Simulation summary

r²SCAN gives the S 2p XPS peak of cubic ZnS (reference: 2H-TaS2, in space group 194) a core-electron binding energy (CEBE) measured from the VB top of 161.01 eV, a XPS binding energy shift of 0.20 eV, an initial-state contribution to the binding energy shift of -0.59 eV and a screening contribution to ΔEB of 0.78 eV.
r²SCAN gives the O 1s XPS peak of tellurite (TeO2) (reference: IrO2, in space group 136) a core-electron binding energy (CEBE) measured from the VB top of 528.98 eV, a XPS binding energy shift of -1.02 eV, an initial-state contribution to the binding energy shift of -2.27 eV and a screening contribution to ΔEB of 1.25 eV.
HSE06 predicts that the Ba 3d5/2 XPS peak of BaZrO3 (No. 140) has a core-electron binding energy (CEBE) measured from the VB top of 773.31 eV.
r²SCAN predicts that the Zr 3d core level of ZrSe3 (Cmcm) (reference: zirconium, in space group 194) has a core-electron binding energy (CEBE) measured from the VB top of 180.04 eV, a XPS binding energy shift of 1.24 eV, an initial-state contribution to the binding energy shift of 0.58 eV and a screening contribution to ΔEB of 0.66 eV.
r²SCAN predicts that the N 1s XPS peak of zinc-blende GaN (No. 216) (reference: TiN, in space group 225) has a core-electron binding energy (CEBE) measured from the VB top of 395.70 eV, a XPS binding energy shift of -1.47 eV, an initial-state contribution to the binding energy shift of -2.35 eV and a screening contribution to ΔEB of 0.88 eV.
r²SCAN gives the Si 2p XPS peak of ordered Ge0.25Si0.75 (No. 115) (reference: silicon, in space group 227) a core-electron binding energy (CEBE) measured from the VB top of 99.00 eV, a XPS binding energy shift of 0.21 eV, an initial-state contribution to the binding energy shift of 0.27 eV and a screening contribution to ΔEB of -0.06 eV.
r²SCAN gives the Se 3d XPS peak of wurtzite MnSe (reference: 2H-NbSe2, in space group 194) a core-electron binding energy (CEBE) measured from the VB top of 53.31 eV, a XPS binding energy shift of 0.21 eV, an initial-state contribution to the binding energy shift of -0.66 eV and a screening contribution to ΔEB of 0.88 eV.
HSE06 predicts that the P 2p3/2 core level of ScPS4 (P-1) has a core-electron binding energy (CEBE) measured from the VB top of 130.64 eV.
HSE06 predicts that the O 1s XPS peak of wolframite-type GaTaO4 has a core-electron binding energy (CEBE) measured from the VB top of 526.62 eV.
r²SCAN gives the Be 1s XPS peak of BeZnGe2As4 (No. 82) (reference: beryllium, in space group 194) a core-electron binding energy (CEBE) measured from the VB top of 111.86 eV, a XPS binding energy shift of 0.06 eV, an initial-state contribution to the binding energy shift of 0.11 eV and a screening contribution to ΔEB of -0.05 eV.
HSE06 gives the Ag 3d5/2 XPS peak of AgInS2 (No. 166) a core-electron binding energy (CEBE) measured from the VB top of 364.96 eV.
HSE06 gives the Pb 4f7/2 core level of Pb3SnTe4 (Pm-3m) a core-electron binding energy (CEBE) measured from the VB top of 136.46 eV.
r²SCAN predicts that the O 1s XPS peak of Sr2PtIrO6 (No. 12) (reference: IrO2, in space group 136) has a core-electron binding energy (CEBE) measured from the VB top of 528.71 eV, a XPS binding energy shift of -1.29 eV, an initial-state contribution to the binding energy shift of -1.48 eV and a screening contribution to ΔEB of 0.19 eV.
HSE06 predicts that the K 2p3/2 XPS peak of K4PbF6 (No. 167) has a core-electron binding energy (CEBE) measured from the VB top of 290.50 eV.
HSE06 gives the La 3d5/2 XPS peak of La2Sn2O7 (No. 227) a core-electron binding energy (CEBE) measured from the VB top of 826.98 eV.
r²SCAN predicts that the S 2p XPS peak of stannite-type Cu2MnSnS4 (reference: 2H-TaS2, in space group 194) has a core-electron binding energy (CEBE) measured from the VB top of 162.03 eV, a XPS binding energy shift of 1.22 eV, an initial-state contribution to the binding energy shift of 0.85 eV and a screening contribution to ΔEB of 0.36 eV.
HSE06 gives the O 1s XPS peak of Ba2TiSi2O8 (No. 100) a core-electron binding energy (CEBE) measured from the VB top of 526.84 eV.
HSE06 gives the Ge 3d5/2 XPS peak of chalcopyrite MgGeP2 a core-electron binding energy (CEBE) measured from the VB top of 29.01 eV.
r²SCAN predicts that the Ca 2p core level of CaTiF6 (Fm-3m) (reference: calcium, in space group 225) has a core-electron binding energy (CEBE) measured from the VB top of 343.29 eV, a XPS binding energy shift of -2.91 eV, an initial-state contribution to the binding energy shift of -6.93 eV and a screening contribution to ΔEB of 4.01 eV.
r²SCAN predicts that the Se 3d XPS peak of Sm2SiO4Se (No. 57) (reference: 2H-NbSe2, in space group 194) has a core-electron binding energy (CEBE) measured from the VB top of 52.79 eV, a XPS binding energy shift of -0.31 eV, an initial-state contribution to the binding energy shift of -1.30 eV and a screening contribution to ΔEB of 0.99 eV.
HSE06 predicts that the Cl 2p3/2 core level of Pb5As3O9Cl (P63/m) has a core-electron binding energy (CEBE) measured from the VB top of 195.95 eV.
HSE06 gives the Ge 3d5/2 XPS peak of chalcopyrite BeGeAs2 a core-electron binding energy (CEBE) measured from the VB top of 29.33 eV.
r²SCAN predicts that the I 3d core level of C14H18Ag2I4N2 (P-1) (reference: PbI2, in space group 164) has a core-electron binding energy (CEBE) measured from the VB top of 617.87 eV, a XPS binding energy shift of 0.17 eV, an initial-state contribution to the binding energy shift of -0.28 eV and a screening contribution to ΔEB of 0.46 eV.
HSE06 predicts that the N 1s core level of CH4CsN3 (Pnma) has a core-electron binding energy (CEBE) measured from the VB top of 395.95 eV.